Computed values

Y2Ir12Si7 (P-3) was studied in r²SCAN, where its volume-normalised absorption cross-section of a small spherical particle in water over 400–700 nm equals 12 μm²/μm³ and its volume-normalised absorption cross-section of a small spherical particle in water over 700–1350 nm equals 3.6 μm²/μm³. Ni3ZnSi5 (C2/c) was studied in r²SCAN, where its unscreened Drude plasma energy equals 5.55 eV, its smallest eigenvalue of the unscreened plasma frequency tensor equals 5.02 eV, its lowest bulk plasmon energy equals 19.42 eV, its solar absorptance of an opaque sample equals 42 %, its luminous transmittance T_lum for a 10 nm thin film equals 35 % and its bandwidth of hyperbolic dispersion equals 0.00 eV. Within r2SCAN with HSE06 band edges, F on O's site in Ba2SrWO6 (R-3) (in the growth that favours it most) (remark: further charges may be stable) is found to have an E_form at the VBM (q = +1) of -2.96 eV and an E_form at the VBM (q = 0) of 0.79 eV. Ni3SiO5 (R-3m) was studied in r2SCAN+U, where its ΔE_f equals -1.87 eV/atom. Within r²SCAN, Mg6IrZn12 (R-3) is found to have an unscreened Drude plasma energy of 5.07 eV, a smallest eigenvalue of the unscreened plasma frequency tensor of 4.46 eV, a lowest bulk plasmon energy of 12.60 eV, a plasmonic figure of merit −ε′/ε″ at 633 nm of 0.85, a solar absorptance of an opaque sample of 25 % and a luminous transmittance T_lum for a 10 nm thin film of 18 %. Within r2SCAN+U, a randomly mixed alloy of Gd0.75Y0.25VO3 (Pnma) is found to have an E_mix of 0.6 meV/atom, an interaction parameter Ω of 0.015 eV per shared site, a net spin magnetic moment per atom of 0.65 μ_B/atom, a density ρ of 6.92 g/cc and a volume expansion relative to Vegard's rule of 0.0 %. C5H5Cl2N3 (Iba2) was studied in r2SCAN+rVV10 shifted to the HSE06 gap, where its refractive index extrapolated to infinite wavelength equals 1.87, its clamped-ion dielectric permittivity ε(∞) equals 3.50, its index of refraction at 589 nm equals 1.94, its birefringence in the long-wavelength limit equals 0.046, its optical anisotropy Δn (589 nm) equals 0.035 and its Abbe's number equals 16. Ta2MoFe6 (P6_3/mmc) (u: 6.4, double counting: fixed, bands: pbesol, kelvin: 600) was studied in PBEsol+DMFT at 600 K with U = 6.4 eV and a fixed double counting, where its DMFT magnetic-ion character of the band-edge states (lesser of the two edge values, 0 if there is no gap or a broad band defines it) equals 0.00 %. Electron transport in BaSrMgP2 (Cmc2_1) was studied in r2SCAN + spin-orbit coupling, where its largest ratio of power factor to scattering time at 300 K equals 4.1 ×10¹⁰ W/(m K² s), its largest ratio of power factor to scattering time at 600 K equals 14 ×10¹⁰ W/(m K² s) and its largest ratio of power factor to scattering time at 900 K equals 29 ×10¹⁰ W/(m K² s). Ca2CoRh4B4 (Fmmm) was studied in r²SCAN, where its electronic DOS at the Fermi energy equals 0.35 per eV per atom. Ba2GeTe2Se2 (P2_1/m) was studied in GW (G₀W₀@r2SCAN), where its calculated band gap equals 2.08 eV. La2RhAu (Amm2) was studied in r²SCAN, where its plasma frequency ω_p equals 4.10 eV, its root-mean-square Fermi velocity equals 5.29 ×10⁵ m/s, its resistivity–mean free path product (ρλ) equals 16.0 ×10⁻¹⁶ Ω m², its smallest principal plasma frequency equals 3.49 eV, its maximum Drude plasma frequency equals 4.38 eV and its product of bulk resistivity and mean free path (ρ_0λ) along the optimal axis equals 13.8 ×10⁻¹⁶ Ω m². The (10-10) surface of Zr3PtCu2Al3 (P-62m) (17.0 Å film) was studied in MACE-MPA-0 (machine-learned potential), where its surface energy σ equals 1.89 J m-2. Within N12, TiSiC2 (P3m1) is found to have a θ_D^el of 680.3 K. Fe5Al3 (Cmmm) was studied in r²SCAN, where its logarithmic derivative of the magnetic moment with respect to volume equals 0.84 and its bulk modulus (K) equals 121 GPa. A15 V3Rh was studied in r²SCAN, where its vibrational contribution to the free energy at 50 K equals 41 meV/atom, its vibrational contribution to the free energy at 100 K equals 39 meV/atom, its vibrational contribution to the free energy at 200 K equals 27 meV/atom, its vibrational contribution to the free energy at 298 K equals 5 meV/atom, its vibrational contribution to the free energy at 600 K equals -105 meV/atom and its vibrational contribution to the free energy at 1000 K equals -309 meV/atom.